We ran HSE06 with spin–orbit coupling on Bi4Se5S in C2/m and found that its Seebeck coefficient along the maximum-conductivity direction at zero doping and T = 300 K is -105 uV/K, its Seebeck coefficient along the maximum-conductivity direction at zero doping and T = 600 K is -122 uV/K, its Seebeck coefficient along the maximum-conductivity direction at zero doping and T = 900 K is -124 uV/K, its undoped Seebeck coefficient along the second-best conducting direction at 300 K is -48 uV/K, its undoped Seebeck coefficient along the second-best conducting direction at 600 K is -85 uV/K and its undoped Seebeck coefficient along the second-best conducting direction at 900 K is -112 uV/K.
We ran DFT-r2SCAN on Ca3Rh2Zn3 in Pnma and found that its Fermi-level density of states is 0.47 per eV per atom.
When La4SnSeS2 in P2/m is calculated with r2SCAN+rVV10, the real part ε1 of the complex permittivity for 633 nm light is 2.1 and the Im(ε) at 633 nm is 8.4.
When ScTi2Zn3 in P4/mmm is calculated with DFT-r2SCAN, the Fermi-level density of states is 0.42 per eV per atom.
We ran DFT-HSE06 on electrons in CsNdS2 in R-3m and found that its thermoelectric power at 300 K and a carrier density of 1e+18 cm⁻³ is -518 uV/K, its thermoelectric power at 300 K and a carrier density of 1e+19 cm⁻³ is -321 uV/K, its thermoelectric power at 300 K and a carrier density of 1e+20 cm⁻³ is -142 uV/K and its thermoelectric power at 300 K and a carrier density of 1e+21 cm⁻³ is -37 uV/K.
We ran r2SCAN with HSE06's shift on amorphous Ge–Se (7 at.% Ge and 93 at.% Se) (remark: a learned potential made the glass; this method failed a lab check: Tauc gap, between like materials) and found that its calculated E_Tauc is 1.629 eV.
We ran r2SCAN+U on the (011) surface of Ni2FeSbO6 in Pna21 and found that its surface energy is 1.43 J/m².
When AgPbPuCl6 in P4_2nm is calculated with DFT-HSE06, the calculated Eg (direct) is 3.52 eV.
We ran r2SCAN+rVV10 shifted to the HSE06 gap on Na3BaSr2BiSb2 in Amm2 and found that its refractive index extrapolated to infinite wavelength is 2.98, its electronic contribution to the dielectric constant is 8.86, its refractive index at a wavelength of 589 nm is 3.89, its long-wavelength birefringence is 0.009, its birefringence (λ = 589 nm) is 0.555 and its direct-transition absorption onset at α = 1 × 10⁴ cm⁻¹ is 1.61 eV.
We ran DFT-r2SCAN on SnNbS2 in P-6m2 and found that its unscreened Drude plasma frequency ħω_p is 3.89 eV, its lowest principal unscreened plasma frequency is 1.95 eV, its first (lowest) plasmon energy is 19.65 eV, its absorptance averaged over the solar spectrum in the opaque limit is 52 %, its luminous transmittance of a 10 nm thick film is 32 % and its hyperbolic window width is 0.22 eV.
When TlAsF6 in R-3 is calculated with DFT-r2SCAN, the wavenumber of the highest-lying longitudinal polar phonon is 719 cm-1.
When ScSbO4 in Cmmm (-1.6% uniaxial strain along [010]) is calculated with DFT-r2SCAN, the frequency of the lowest Γ-point optical mode (negative values denote imaginary frequencies) is 116.5 cm-1, the average κL at 300 K is 38.29 W/mK and the average lattice thermal conductivity of the isotopically pure crystal at 300 K is 38.52 W/mK.
We ran DFT (LDA) on MgIrZn2 in I-4m2 and found that its electronic DOS in a window of about ±0.2 eV centered on the Fermi energy is 0.360 states/eV per atom and its mean Fermi velocity ⟨vF⟩ is 6.498 10⁵ m/s.
When Pd16Se7 in I-43m is calculated with DFT-r2SCAN, the unscreened Drude plasma frequency ħω_p is 2.01 eV, the first (lowest) plasmon energy is 15.73 eV, the −ε′/ε″ (633 nm) is 0.10, the absorptance averaged over the solar spectrum in the opaque limit is 46 %, the luminous transmittance of a 10 nm thick film is 35 % and the mean imaginary part of the interband dielectric function from 800 to 2500 nm is 35.
When Fr2PdSe2 in Immm is calculated with r2SCAN with spin–orbit coupling, the magnitude of the valence-band spin splitting is 0.00 meV, the spin-splitting parameter α of the valence band is 0.00 eV Å, the CB spin splitting is 0.00 meV and the conduction-band spin-splitting coefficient α is 0.00 eV Å.
We ran DFT-r2SCAN on La8IrAl2 in C2/m and found that its maximum ρλ over the transport axes is 31.2 ×10⁻¹⁶ Ω m².
We ran r2SCAN+U+rVV10 on VO(H2PO2)2·H2O in C2/c and found that its effective mass of holes at 6° to the bc-plane normal is 7.3 m₀.
When Hf3GeN in Cmcm (+1.6% biaxial strain in the (100) plane) is calculated with DFT-r2SCAN, the electronic DOS in a window of about ±0.2 eV centered on the Fermi energy is 0.368 states/eV per atom, the strain energy Es is 6.701 meV/atom and the mean in-plane stress σ∥ (positive = tensile) is 4.295 GPa.
When C10H12N4O in P2/c is calculated with r2SCAN+rVV10, the principal EFG component Vzz at the O site is -12.2 ×10²¹ V/m², the quadrupole asymmetry parameter for oxygen is 0.87, the magnitude of the O quadrupole coupling constant is 7.55 MHz and the O NQR frequency ν_NQR (highest line) is 2.04 MHz.
We ran r2SCAN+rVV10 with HSE06 band edges on cobalt on the calcium site in Ba2CaBi2 in Cmc2_1 and found that its ZPL (h⁺ capture at q = -1) is 0.81 eV, its structural relaxation energy after a defect of charge -1 captures a hole is 0.21 eV, its ⟨ħω⟩ (h⁺ capture, initial q = -1) is 12 meV, its lower-bound Huang-Rhys factor for capture of a hole by the defect with charge -1 is 16.7, its classical NMP hole-capture barrier (initial charge state -1) is 0.45 eV and its emission peak energy for radiative hole capture in charge state -1 is 0.61 eV.
We ran DFT-r2SCAN on La2Zn2In in Cmmm (remark: metallic, and in good metals electrons carry most of the heat) and found that its Pugh ratio (K/G) is 2.11, its longitudinal sound velocity vL is 3.55 km s⁻¹, its shear-wave speed cs is 1.91 km s⁻¹, its average speed of sound is 2.13 km s⁻¹, its T_Debye is 215 K and its theoretical minimum κL is 0.47 W/mK.
When NaCuZrS3 in Cmcm is calculated with r2SCAN with spin–orbit coupling (remark: The undoped crystal's own electrons and holes change the coefficient by 10 μV/K or more up to 10¹⁸ per cm³ at 600 K and up to 10¹⁹ at 900 K, and the second set's often at heavier doping and lower temperature too. Those values hang on the gap, and on giving electrons and holes the same relaxation time. r2SCAN usually makes a gap too narrow. HSE06 gives these bands a gap of 1.40 eV), the undoped electrical conductivity over relaxation time at 600 K is 0.0059 ×10¹⁸ per Ω m s and the undoped electrical conductivity over relaxation time at 900 K is 0.13 ×10¹⁸ per Ω m s.
We ran r2SCAN+U on MnAl2AsO8 in Cmmm (at 600 K) and found that its κ_lat (a axis) is 12 W/mK, its lattice thermal conductivity κl in the b direction is 10 W/mK and its κL,c is 18 W/mK.
When NpHBr5 in C2/c is calculated with r2SCAN+rVV10, the distance to the convex hull is 30 meV/atom, the E_coh is 3.28 eV atom⁻¹, the density is 4.92 g/cc and the formation enthalpy with spin-orbit coupling is -1.181 eV atom⁻¹.